Simulation summary

Crystal, Space group, Functional, Remark, Result
C11b AlCr₂, -, r2SCAN meta-GGA, -, unit cell volume 74.11 Å³; number of formula units Z 2
lithium disulfide (Li₂S₂), "P4₂/mnm, #136", r2SCAN meta-GGA, -, cell volume 154.8 Å³; number of atoms in the cell 8
Zr₄NO, "Cmmm, #65", DFT (PBEsol), -, unit cell volume (12 atoms) 188.0 Å³; volume per atom 15.66 Å³
TaTiVSi6, Fmm2, DFT (PBEsol), -, unit cell volume 491.9 Å³; number of formula units Z 4; volume per atom 13.66 Å³
pyrite-type ruthenium disulfide, -, optB88-vdW, -, volume of the unit cell (12 atoms) 182.8 Å³
Ag₄NiIr₃S₈O₃₂, "P1̄, #2", r2SCANh, -, unit-cell volume 601.4 Å³; number of formula units Z 1
WMoTe₄, "C2/m, #12", rev-vdW-DF2, -, volume of the conventional unit cell 609.9 Å³; number of formula units Z 4
barium metatantalate (BaTa₂O₆), "Cmcm, #63", r2SCAN meta-GGA, -, unit cell volume 984.2 Å³; number of formula units Z 8
thallium monotelluride (TlTe), "I4/mcm, #140", PET-OMat-S (machine-learned potential), -, volume of the conventional unit cell 559.6 Å³; number of atoms in the cell 16
Mg2SnSiSb4, I-4, DFT (PBEsol), -, cell volume V 513.4 Å³; number of formula units Z 2; volume per atom 32.09 Å³
ZrMg₃, "Pm3̄m, #221", r2SCAN meta-GGA, -, cell volume (Z = 1) 88.48 Å³
SnCu₂Ca, "R3̄m, #166", DFT (PBEsol), -, "unit cell volume (hexagonal axes, Z = 3) 241.1 Å³; volume per atom 20.09 Å³"
GaIn₂As₃, "Imm2, #44", DFT-LDA, -, unit cell volume 307.1 Å³; number of atoms in the cell 12; volume per atom 25.59 Å³
LuAcNa₂S₄, "P2/m, #10", MACE-MPA-0+D3(BJ) (machine-learned potential), -, unit-cell volume 184.9 Å³; number of atoms in the cell 8; volume per atom 23.12 Å³
MgTi, "P4/nmm, #129", EAM (force field), -, cell volume 80.47 Å³; number of formula units Z 2
W₇Ta, "P4/mmm, #123", DFT-LDA, -, unit cell volume (8 atoms) 125.5 Å³; volume per atom 15.68 Å³
BiGaS, "C2/m, #12", r2SCAN+D3(BJ), -, volume of the conventional unit cell (Z = 4) 324.8 Å³
ZrMgSe₂, "P6₃/mmc, #194", r2SCAN meta-GGA, -, volume of the unit cell (8 atoms) 162.1 Å³
α-sodium tetraborate, "P1̄, #2", LAK, -, unit cell volume 576.7 Å³; number of formula units Z 4
Mn₂CaSrO₆, "P4/mmm, #123", DFT (PBEsol), not the ground state, unit-cell volume 105.8 Å³; number of formula units Z 1
PbPt₆Si₂, "P6̄, #174", DFT (PBEsol), -, unit cell volume 141.4 Å³; number of formula units Z 1
cubic perovskite lead metastannate, -, DFT (PBEsol), -, conventional cell volume (Z = 1) 67.25 Å³; volume per atom 13.45 Å³
Bi₂Ca₂TeSe₃Br₂, "Cm, #8", r2SCAN meta-GGA, -, unit cell volume 648.8 Å³; number of atoms in the cell 20
Ti₇HfSi₈, "Pm, #6", DFT (PBE), -, volume of the conventional unit cell (16 atoms) 243.6 Å³